First-principles data

Pt$_2$Ge deposited on 3C-SiC (110)
functional: r2SCAN with HSE06 band edges
remark: this method failed its lab check
electron barrier: 0.58 eV
hole barrier: 1.65 eV

AuGa2 on Ga2AsSb(001)
functional: r2SCAN with HSE06 band edges
remark: this method failed a lab check: a barrier's change between two contacts on one III–V crystal; this method failed a lab check: a barrier's change between two nitrides or other such compounds on Si or Ge
electron barrier: 0.27 eV
hole barrier: 0.14 eV

Ta2Si on Si(001), with segregated N
functional: r2SCAN with HSE06 band edges
remark: this method failed its lab check
electron barrier: 0.40 eV
hole barrier: 0.72 eV

ML MoS$_2$ contacted by Au (111)
functional: r2SCAN+rVV10 with HSE06 band edges
remark: this method failed a lab check: a barrier's change between two contacts, against spectra
electron barrier: 0.565 eV
hole barrier: 1.51 eV

tetragonal HfSiO$_4$ (110) contacted by tetragonal Ti$_5$Te$_4$ (110)
functional: r2SCAN+rVV10 with HSE06 band edges
remark: this method failed a lab check: a barrier's change between two metals on one substrate
electron barrier: 1.87 eV
hole barrier: 5.42 eV

Hf$_2$Au deposited on O-terminated diamond (100)
functional: r2SCAN with HSE06 band edges
remark: this method failed its lab check
electron barrier: 3.44 eV
hole barrier: 1.85 eV

Mo impurity on the Ni site at the interface between NiSi$_{0.5}$Ge$_{0.5}$(010) and Si$_{0.5}$Ge$_{0.5}$(001), 1.62×10¹⁴ per cm²
functional: DFT-r2SCAN
remark: an idealized interface; this method failed its lab check
electron barrier: 0.55 eV
hole barrier: 0.05 eV

Pt(001) on Ca-ended CaSnO3(010) (orthorhombic perovskite structure)
functional: r2SCAN+rVV10 with HSE06 band edges
electron barrier: 1.31 eV

tetragonal Cs$_2$HgO$_2$ (001) contacted by cubic HfN (100), lattice match 2
functional: r2SCAN+rVV10 with HSE06 band edges
remark: this method failed a lab check: a barrier's change between two metals on one substrate
electron barrier: 1.57 eV
hole barrier: 1.84 eV

Ta (110)/spinel-type MgAl$_2$O$_4$ (001)
functional: r2SCAN+rVV10 with HSE06 band edges
electron barrier: 2.93 eV

cubic BaZrO$_3$ (110) contacted by cubic RuAl (110), lattice match 2
functional: r2SCAN+rVV10 with HSE06 band edges
remark: this method failed a lab check: a barrier's change between two metals on one substrate
electron barrier: 0.721 eV
hole barrier: 3.96 eV

TaAl3 on InGaAs2(001)
functional: r2SCAN with HSE06 band edges
remark: this method failed its lab check
electron barrier: -0.03 eV
hole barrier: 0.55 eV

cubic SrO (100) contacted by hexagonal Ho (10-10)
functional: r2SCAN+rVV10 with HSE06 band edges
remark: this method failed a lab check: a barrier's change between two metals on one substrate; 4f levels left out
electron barrier: 0.250 eV
hole barrier: 4.52 eV

TaRu deposited on diamond (110)
functional: r2SCAN with HSE06 band edges
remark: this method failed its lab check
electron barrier: 4.37 eV
hole barrier: 0.92 eV

YAs on 4H-SiC(0001)
functional: r2SCAN with HSE06 band edges
remark: this method failed its lab check
electron barrier: 1.68 eV
hole barrier: 1.45 eV

ML SnS contacted by Ti (10-11)
functional: r2SCAN+rVV10 with HSE06 band edges
remark: the sheet didn't stay whole; this method failed a lab check: a barrier's change between two contacts, against spectra
electron barrier: 0.841 eV
hole barrier: 1.297 eV

Fm-3m TiN(100) on Fm-3m LiBr(100)
functional: r2SCAN+rVV10 with HSE06 band edges
remark: this method failed a lab check: a barrier's change between two metals on one substrate
electron barrier: 2.22 eV
hole barrier: 3.91 eV

cubic CaO (100) contacted by cubic NbC (100), lattice match 2
functional: r2SCAN+rVV10 with HSE06 band edges
remark: this method failed a lab check: a barrier's change between two metals on one substrate
electron barrier: 2.47 eV
hole barrier: 2.85 eV

ML ZrS$_2$ contacted by Nb (110)
functional: r2SCAN+rVV10 with HSE06 band edges
remark: this method failed a lab check: a barrier's change between two contacts, against spectra
electron barrier: 0.601 eV
hole barrier: 1.385 eV

monoclinic La$_2$SiO$_5$ (010) contacted by tetragonal Nb$_3$B$_2$ (100)
functional: r2SCAN+rVV10 with HSE06 band edges
remark: this method failed a lab check: a barrier's change between two metals on one substrate
electron barrier: 1.73 eV
hole barrier: 4.51 eV

cubic NaBr (100) contacted by monoclinic Pt$_6$Si$_5$ (001)
functional: r2SCAN+rVV10 with HSE06 band edges
remark: this method failed a lab check: a barrier's change between two metals on one substrate
electron barrier: 2.35 eV
hole barrier: 2.98 eV

La5Si3 on In2AsP(001)
functional: r2SCAN with HSE06 band edges
remark: this method failed its lab check
electron barrier: -0.23 eV
hole barrier: 0.99 eV

TiSi$_2$ deposited on BP (110)
functional: r2SCAN with HSE06 band edges
remark: this method failed a lab check: a barrier's change between two contacts on one III–V crystal; this method failed a lab check: a barrier's change between two nitrides or other such compounds on Si or Ge
electron barrier: 1.16 eV
hole barrier: 0.783 eV

orthorhombic GdGaO$_3$ (001) contacted by tetragonal FePt (100)
functional: r2SCAN+rVV10 with HSE06 band edges
remark: this method failed a lab check: a barrier's change between two metals on one substrate; 4f levels left out
electron barrier: 2.28 eV
hole barrier: 3.54 eV